At the r²SCAN+rVV10 level, P6_422 TaSi2(0001)/R3m InSe(0001) shows a shortest film–substrate distance of 2.55 Å and an interface dipole potential of -0.214 eV.
At the r²SCAN+rVV10 level, P-62m Pd2Si(11-21)/P3_121 GeO2(10-10) shows a shortest film–substrate distance of 1.67 Å.
At the r²SCAN+rVV10 level, Im-3m Na(110) on I-42d ZnGeP2(100) shows a shortest film–substrate distance of 2.76 Å and an interface dipole potential of -1.68 eV.
At the r²SCAN+rVV10 level, P6_3/mmc LaSeF(0001)/Fd-3m C(111) shows a shortest film–substrate distance of 1.97 Å.
According to r²SCAN+rVV10, P4/mmm FePt(001)/Fm-3m CaS(100) has a shortest film–substrate distance of 2.83 Å and an interface dipole potential of 1.89 eV.
At the r²SCAN+rVV10 level, Fm-3m TiN(100)/F-43m VFeSb(100) shows a shortest film–substrate distance of 1.87 Å and an interface dipole potential of -1.12 eV.
According to r²SCAN+rVV10, Fddd BaAu2P4(001)/F-43m ZnSe(110) has a shortest film–substrate distance of 2.26 Å.
According to r²SCAN+rVV10, Fd-3m MgAl2O4(100)/P4/nmm SrTiN2(001) has a shortest film–substrate distance of 1.93 Å.
At the r²SCAN+rVV10 level, P6_3/mmc Co(0001)/R-3m NaN3(01-12) shows a shortest film–substrate distance of 2.15 Å and an interface dipole potential of 2.00 eV.
According to r²SCAN+rVV10, Fd-3m YNi2(100)/I4/mmm Na2HgO2(001) has a shortest film–substrate distance of 2.02 Å and an interface dipole potential of 0.92 eV.
According to r²SCAN+rVV10, P-62m TaN(11-20)/I4/mmm SrGa4(112) has a shortest film–substrate distance of 1.97 Å.